DFT results

Compound	Space group	Case	Theory	Result
Sr<sub>2</sub>LuWO<sub>6</sub>	No. 12	-	r2SCAN	softest optical mode frequency at q = 0 (negative if unstable) 71.63 cm⁻¹
YSI	No. 59	-	HSE06+D3	softest optical mode frequency at q = 0 (negative if unstable) 36.72 cm⁻¹
InAl<sub>3</sub>P<sub>3</sub>Bi	No. 156	at 4.5 GPa	r2SCAN	softest optical mode frequency at q = 0 (negative if unstable) 35.80 cm⁻¹
ScYO<sub>2</sub>	No. 166	-	PBEsol	softest optical mode frequency at q = 0 (negative if unstable) 91.10 cm⁻¹
Al<sub>2</sub>NP	No. 156	at 4.5 GPa	r2SCAN	softest optical mode frequency at q = 0 (negative if unstable) 67.45 cm⁻¹
Mg2Cd2HgTe5	R3m	-3.6% biaxial strain in the (0001) plane, other dimensions held	HSE06	softest optical mode frequency at q = 0 (negative if unstable) 17.18 cm⁻¹
chromium monocarbide	No. 63	at the lattice parameters of CrB	PBEsol	softest optical mode frequency at q = 0 (negative if unstable) -125.7 cm⁻¹
LaRhH<sub>6</sub>	No. 166	-	PBEsol	softest optical mode frequency at q = 0 (negative if unstable) 84.27 cm⁻¹
NbMo3	Fm-3m	-	HSE06	softest optical mode frequency at q = 0 (negative if unstable) 224.1 cm⁻¹
Cu2ZnTiS4	I-42m, #121	-	AM05	softest optical mode frequency at q = 0 (negative if unstable) 66.38 cm⁻¹
Cs2VMnF6	Fm-3m	on the lattice of Rb2VMnF6	SevenNet-0 (machine-learned potential)	softest optical mode frequency at q = 0 (negative if unstable) 83.34 cm⁻¹
roquesite (copper indium disulfide)	-	at 1.5 GPa	PBEsol	softest optical mode frequency at q = 0 (negative if unstable) 69.33 cm⁻¹
Ba2O	P4/nmm	-	HSE06	softest optical mode frequency at q = 0 (negative if unstable) 49.98 cm⁻¹
SrVNiAs<sub>2</sub>	No. 119	-	r2SCAN	softest optical mode frequency at q = 0 (negative if unstable) 91.71 cm⁻¹
CaLaAuIn	No. 216	-	AM05	softest optical mode frequency at q = 0 (negative if unstable) 52.10 cm⁻¹
Mg5CdS2Se4	P1	-	MACE-MPA-0 (machine-learned potential)	softest optical mode frequency at q = 0 (negative if unstable) 51.60 cm⁻¹
SrBi2Ga2O7	R32	-	PBEsol	softest optical mode frequency at q = 0 (negative if unstable) -81.16 cm⁻¹; direction-averaged optical dielectric constant 3.905; n<sub>∞</sub> (orientational average) 1.976; linear birefringence (e-ray index minus o-ray index) -0.179
Sr<sub>2</sub>AuP	No. 160	-	PBEsol	softest optical mode frequency at q = 0 (negative if unstable) 60.58 cm⁻¹
YHBrI	No. 186	at 2 GPa	MACE-MPA-0+D3(BJ) (machine-learned potential)	softest optical mode frequency at q = 0 (negative if unstable) 25.70 cm⁻¹
LaPtAsO6	P312	-	LDA	softest optical mode frequency at q = 0 (negative if unstable) 123.3 cm⁻¹; direction-averaged optical dielectric constant 5.052; n<sub>∞</sub> (orientational average) 2.248; linear birefringence (e-ray index minus o-ray index) -0.241
sodium nickel dioxide	No. 14	shear strain of +3% between the [100] and [010] directions	PET-OMat-S (machine-learned potential)	softest optical mode frequency at q = 0 (negative if unstable) 127.2 cm⁻¹
Mg3HgS4	P-43m	-	r2SCAN	softest optical mode frequency at q = 0 (negative if unstable) 56.10 cm⁻¹; direction-averaged optical dielectric constant 4.621; n<sub>∞</sub> (orientational average) 2.150; linear birefringence (e-ray index minus o-ray index) 0.000
Ca6Se3O2	C2/m	+1% biaxial strain in the (001) plane	vdW-DF2	softest optical mode frequency at q = 0 (negative if unstable) -37.89 cm⁻¹
Ga<sub>2</sub>B<sub>4</sub>As<sub>3</sub>Sb<sub>3</sub>	No. 156	+1% (0001) biaxial strain	r2SCAN	softest optical mode frequency at q = 0 (negative if unstable) 50.67 cm⁻¹